Q: What does strained cells' levels (r²SCAN, without spin-orbit coupling) give for BeO (space group Pnnm) (temperature: 300, bands: hse06, carriers: holes, doping: 19)?
A: The hole deformation potential is 2.7 eV.

Task: estimate the strained cells' levels (r²SCAN, without spin-orbit coupling) result for YHTe (space group P-6m2) (temperature: 300, bands: hse06, carriers: holes, doping: 19).
Answer: hole deformation potential 1.8 eV